Simulation summary

With rVV10, we obtain for monoclinic WMo2STe3Se2 [Cm, #8] a unit cell volume of 430.7 Å³, a number of atoms in the cell of 18 and a volume per atom of 23.93 Å³.
Calculations on Rh2NbGa [I4/mmm] with r2SCAN+rVV10 yield a conventional cell volume of 116.6 Å³, a number of atoms in the cell of 8 and a volume per atom of 14.58 Å³.
Calculations on orthorhombic Pb2SnS2Te [Immm, #71] with DFT-PBE yield a unit-cell volume of 346.5 Å³ and a number of atoms in the cell of 12.
Calculations on tetragonal praseodymium orthovanadate [I41/amd, #141] with DFT-r2SCAN yield a cell volume (24 atoms) of 356.2 Å³ and a volume per atom of 14.84 Å³.
Calculations on trigonal Ca2AsBr [P3m1, #156] with DFT-PBE yield a unit cell volume of 127.3 Å³, a number of atoms in the cell of 4 and a volume per atom of 31.81 Å³.
Calculations on tetragonal Y2SiS [I41/amd, #141] with DFT-r2SCAN yield a unit-cell volume (Z = 4) of 372.5 Å³.
With DFT-r2SCAN, we obtain for trigonal BeAlB2 [P3m1, #156] a cell volume (4 atoms) of 37.64 Å³.
With r2SCAN+rVV10, we obtain for MnF2·2H2O [C2/m] a volume of the conventional unit cell of 157.7 Å³ and a number of atoms in the cell of 18.
Calculations on C3H6N8 [P-1] with HSE06+D3(BJ) yield a volume of the unit cell of 291.8 Å³ and a number of formula units Z of 2.
Calculations on AgMo3 [Pm-3m] with PET-OMAD-S (machine-learned potential) yield a unit cell volume of 61.46 Å³ and a number of formula units Z of 1.
Calculations on triclinic Ba8SrCa3W4O24 [P-1, #2] with DFT-r2SCAN yield a unit cell volume of 603.2 Å³ and a number of formula units Z of 1.
With DFT-r2SCAN, we obtain for orthorhombic YRhSn [Pnma, #62] a unit cell volume (Z = 4) of 253.9 Å³ and a volume per atom of 21.16 Å³.
With DFT-PBEsol, we obtain for monoclinic Nb3Co2Rh [Cm, #8] a cell volume V of 341.5 Å³, a number of atoms in the cell of 24 and a volume per atom of 14.23 Å³.
Calculations on orthorhombic Co2SiGe [Pmc21, #26] with DFT-PBE yield a unit-cell volume of 99.51 Å³, a number of atoms in the cell of 8 and a volume per atom of 12.44 Å³.
Calculations on orthorhombic Ga2AlP3 [Imm2, #44] with PET-OMat-S (machine-learned potential) yield a unit cell volume (Z = 2) of 250.5 Å³ and a volume per atom of 20.87 Å³.
With rVV10, we obtain for CsCl-type YbZn a cell volume V of 45.79 Å³ and a number of atoms in the cell of 2.